Simulation summary

orthorhombic Au2AgCu5 (Pbam, No. 55) by r²SCAN => mean Bader charge (Cu) 0.21 e, mean Bader charge (Ag) 0.01 e, mean Bader charge (Au) -0.54 e
AgCrHfS4 (P2/m) by r²SCAN => mean Bader charge (Ag) 0.56 e, mean Bader charge (Cr) 1.40 e, mean Bader charge (Hf) 2.24 e, mean Bader charge (S) -1.05 e
monoclinic PaK2RbS4 (P2/m, No. 10) by r2SCAN+rVV10 => mean Bader charge (Rb) 0.78 e, mean Bader charge (K) 0.82 e, mean Bader charge (Pa) 2.35 e, mean Bader charge (S) -1.19 e
tetragonal Al4ZnFe3 (P4/mmm, No. 123) by r²SCAN => mean Bader charge (Fe) -1.03 e, mean Bader charge (Zn) -0.61 e, mean Bader charge (Al) 0.92 e
Cs3Cd2Br3Cl4 (Immm) by r2SCAN+rVV10 => mean Bader charge (Cs) 0.87 e, mean Bader charge (Cd) 1.17 e, mean Bader charge (Br) -0.66 e, mean Bader charge (Cl) -0.74 e
Sc4ZnS2 (Cmcm) by r²SCAN => mean Bader charge (Sc) 1.38 e, mean Bader charge (Zn) -2.07 e, mean Bader charge (S) -1.73 e
orthorhombic ordered La2AsSe0.5S0.5 (Imma, No. 74) by r2SCAN+rVV10 => mean Bader charge (La) 1.62 e, mean Bader charge (As) -1.77 e, mean Bader charge (Se) -1.45 e, mean Bader charge (S) -1.50 e
hexagonal Cr3KTe3 (P63/m, No. 176) by r²SCAN => mean Bader charge (K) 0.82 e, mean Bader charge (Cr) 0.68 e, mean Bader charge (Te) -0.95 e
tetragonal Ga2Pd7Hf (I4/mmm, No. 139) by r²SCAN => mean Bader charge (Hf) 1.86 e, mean Bader charge (Pd) -0.44 e, mean Bader charge (Ga) 0.62 e
LaPtAg2 (Cmcm) by r²SCAN => mean Bader charge (La) 1.62 e, mean Bader charge (Pt) -1.01 e, mean Bader charge (Ag) -0.30 e
CaScMo2O8 (I-4) by r2SCAN+U => mean Bader charge (Ca) 1.63 e, mean Bader charge (Sc) 2.18 e, mean Bader charge (Mo) 2.70 e, mean Bader charge (O) -1.15 e
triclinic C28H28CuN2O8 (P-1, No. 2) by r2SCAN+rVV10 => mean Bader charge (N) -1.32 e, mean Bader charge (H) 0.14 e, mean Bader charge (Cu) 1.22 e, mean Bader charge (C) 0.26 e, mean Bader charge (O) -1.23 e